Simulation summary

* CeTlSe2 (R-3m): r2SCAN+rVV10 number of 4p electrons per selenium atom in filled states 4.6, band center ε_4p − E_VBM of occupied Se states -2.73 eV
* Au5Pt2Pd5 (C2/m): r2SCAN meta-GGA number of 4d electrons per palladium atom in filled states 9.4, mean energy of the filled palladium 4d states measured from the Fermi level -2.15 eV, number of 5d electrons per platinum atom in filled states 9.1, mean energy of the filled platinum 5d states measured from the Fermi level -2.56 eV, number of 5d electrons per gold atom in filled states 9.7, mean energy of the filled gold 5d states measured from the Fermi level -4.01 eV
* BeTl2Br4 (P21/m): r2SCAN+rVV10 number of 6s electrons per thallium atom in filled states 1.9, band center ε_6s − E_VBM of occupied Tl states -3.32 eV, number of 6p electrons per thallium atom in filled states 0.8, number of 4p electrons per bromine atom in filled states 5.3, band center ε_4p − E_VBM of occupied Br states -1.73 eV
* BiFe13Pr6 (I4/mcm): r2SCAN meta-GGA number of 5d electrons per praseodymium atom in filled states 2.4, mean energy of the filled praseodymium 5d states measured from the Fermi level -1.54 eV, number of 3d electrons per iron atom in filled states 6.7, mean energy of the filled iron 3d states measured from the Fermi level -2.54 eV, number of 6s electrons per bismuth atom in filled states 1.6, mean energy of the filled bismuth 6s states measured from the Fermi level -11.13 eV